First-principles data

We ran r2SCAN on the Y-Ni-Rh-Ga compound YNiRhGa$_{2}$ (space group I$\bar{4}$m2, no. 119) and found that its perceptual lightness L* is 79, its CIELAB a* is 1, its b* is 8 and its CIELAB chroma C* is 8.
We ran r2SCAN on the Sc-Pt-Al compound Sc$_{6}$PtAl$_{5}$ (space group Cmmm, no. 65) and found that its perceptual lightness L* is 79, its CIELAB a* is 0.00, its b* is 4 and its CIELAB chroma C* is 4.
When the Ca-Au-Sn compound Ca$_{2}$Au$_{2}$Sn (space group P4/mbm, no. 127) is calculated with r2SCAN, the perceptual lightness L* is 81, the CIELAB a* is 4, the b* is 6 and the CIELAB chroma C* is 7.
When the Ba-Sr-Ag compound BaSrAg$_{10}$ (space group Pmmm, no. 47) is calculated with r2SCAN, the perceptual lightness L* is 90, the CIELAB a* is 0.00, the b* is 5 and the CIELAB chroma C* is 5.
When the Y-Pd-Ga compound Y$_{2}$Pd$_{2}$Ga (space group Immm, no. 71) is calculated with r2SCAN, the perceptual lightness L* is 79, the CIELAB a* is 1, the b* is 18 and the CIELAB chroma C* is 18.
We ran r2SCAN on La3Pd4Ge2Si2 (space group Immm) and found that its perceptual lightness L* is 68, its CIELAB a* is 6, its b* is -1 and its CIELAB chroma C* is 6.
We ran r2SCAN on the Zr-Cu-Ag-Zn compound ZrCuAgZn (space group F$\bar{4}$3m, no. 216) and found that its perceptual lightness L* is 71, its CIELAB a* is 3, its b* is 0.00 and its CIELAB chroma C* is 3.
We ran r2SCAN on CaAgAu (space group Pnma) and found that its perceptual lightness L* is 84, its CIELAB a* is -3, its b* is 3 and its CIELAB chroma C* is 4.
We ran r2SCAN on Nb3GaCN (space group P-3m1) and found that its perceptual lightness L* is 84, its CIELAB a* is -4, its b* is 7 and its CIELAB chroma C* is 8.
When the Ag-Au-Zn compound Ag$_{2}$Au$_{2}$Zn$_{7}$ (space group C2/m, no. 12) is calculated with r2SCAN, the perceptual lightness L* is 90, the CIELAB a* is -1, the b* is 4 and the CIELAB chroma C* is 4.
We ran r2SCAN on Y$_{4}$GeSe$_{3}$ (space group Cmmm, no. 65) and found that its perceptual lightness L* is 59, its CIELAB a* is -3, its b* is 1 and its CIELAB chroma C* is 3.
When the Hf-Au-Al compound Hf$_{2}$Au$_{2}$Al (space group Cmmm, no. 65) is calculated with r2SCAN, the perceptual lightness L* is 77, the CIELAB a* is -1, the b* is 2 and the CIELAB chroma C* is 3.
We ran r2SCAN on the hafnium rhodium carbide Hf$_{3}$RhC (space group Cmcm, no. 63) and found that its perceptual lightness L* is 77, its CIELAB a* is 0.00, its b* is 4 and its CIELAB chroma C* is 4.
We ran r2SCAN+rVV10 on the nickel titanium telluride NiTiTe$_{2}$ (space group Cmce, no. 64) and found that its perceptual lightness L* is 71, its CIELAB a* is 2, its b* is 0.00 and its CIELAB chroma C* is 2.
When the Ni-Ru compound Ni$_{5}$Ru (space group Cmmm, no. 65) is calculated with r2SCAN, the perceptual lightness L* is 86, the CIELAB a* is 1, the b* is 0.00 and the CIELAB chroma C* is 1.
We ran r2SCAN on NbO2 (space group C2) and found that its perceptual lightness L* is 54, its CIELAB a* is -7, its b* is 5 and its CIELAB chroma C* is 8.
When the Mg-Ti-Sn compound Mg$_{2}$TiSn (space group P4/mmm, no. 123) is calculated with r2SCAN, the perceptual lightness L* is 76, the CIELAB a* is 2, the b* is 0.00 and the CIELAB chroma C* is 2.
When the La-Y-Pd-Al compound LaYPd$_{4}$Al$_{2}$ (space group P$\bar{6}$m2, no. 187) is calculated with r2SCAN, the perceptual lightness L* is 71, the CIELAB a* is 18, the b* is 6 and the CIELAB chroma C* is 19.
When the palladium gold silicide PdAuSi (space group F$\bar{4}$3m, no. 216) is calculated with r2SCAN, the perceptual lightness L* is 90, the CIELAB a* is 2, the b* is 26 and the CIELAB chroma C* is 26.
When the scandium zirconium nickel silicide ScZrNiSi$_{2}$ (space group C2/m, no. 12) is calculated with r2SCAN, the perceptual lightness L* is 75, the CIELAB a* is -1, the b* is 5 and the CIELAB chroma C* is 6.
When the ytterbium palladium germanide YbPdGe$_{2}$ (space group Immm, no. 71) is calculated with r2SCAN, the perceptual lightness L* is 77, the CIELAB a* is 1, the b* is 5 and the CIELAB chroma C* is 5.
We ran r2SCAN on the hafnium niobium germanide Hf$_{2}$NbGe$_{6}$ (space group C222, no. 21) and found that its perceptual lightness L* is 80, its CIELAB a* is 1, its b* is -1 and its CIELAB chroma C* is 2.
We ran r2SCAN on TiZnGa2 (space group P4/mmm) and found that its perceptual lightness L* is 78, its CIELAB a* is -3, its b* is 0.00 and its CIELAB chroma C* is 3.
We ran r2SCAN on Mg2Ag8In (space group Imm2) and found that its perceptual lightness L* is 93, its CIELAB a* is -2, its b* is 13 and its CIELAB chroma C* is 13.
When the zirconium tantalum selenide ZrTaSe$_{4}$ (space group C2/m, no. 12) is calculated with r2SCAN+rVV10, the perceptual lightness L* is 68, the CIELAB a* is 0.00, the b* is 16 and the CIELAB chroma C* is 16.
We ran r2SCAN on the niobium aluminum carbide Nb$_{3}$Al$_{3}$C (space group Fd$\bar{3}$m, no. 227) and found that its perceptual lightness L* is 77, its CIELAB a* is -1, its b* is 4 and its CIELAB chroma C* is 4.
We ran r2SCAN on the Y-Mg-Al compound YMgAl (space group Imma, no. 74) and found that its perceptual lightness L* is 80, its CIELAB a* is -1, its b* is 4 and its CIELAB chroma C* is 4.
When PtCuAuZn (space group Pmmm) is calculated with r2SCAN, the perceptual lightness L* is 82, the CIELAB a* is -1, the b* is 5 and the CIELAB chroma C* is 5.
When NbPd6In (space group P4/mmm) is calculated with r2SCAN, the perceptual lightness L* is 85, the CIELAB a* is -3 and the CIELAB chroma C* is 4.
When YRh3 (space group P63/mmc) is calculated with r2SCAN, the perceptual lightness L* is 85, the CIELAB a* is -1, the b* is 5 and the CIELAB chroma C* is 6.
When the lanthanum nickel silicide LaNi$_{9}$Si$_{2}$ (space group I4$_{1}$/amd, no. 141) is calculated with r2SCAN, the perceptual lightness L* is 84, the CIELAB a* is -1, the b* is 5 and the CIELAB chroma C* is 5.
We ran r2SCAN on Ca2Pt3Sb (space group R-3m) and found that its perceptual lightness L* is 83, its CIELAB a* is 0.00, its b* is 3 and its CIELAB chroma C* is 3.